Simulation summary

- Sr6CdZr(BO3)6 [R-3, #148]: harmonic phonons in HSE06 (as a correction to r2SCAN's) average phonon frequency (HSE06) 464 cm-1, vibrational zero-point energy (ZPE) with the HSE06 hybrid functional 86.2 meV atom⁻¹, minimum phonon frequency over cell-doubling q-points from HSE06 (negative values denote imaginary frequencies) 55 cm-1, upper limit of the phonon spectrum calculated with HSE06 1397 cm-1, HSE06 rms displacement of Sr along one axis at 0 K 0.043 Å, average force constant of strontium (HSE06) 105 N/m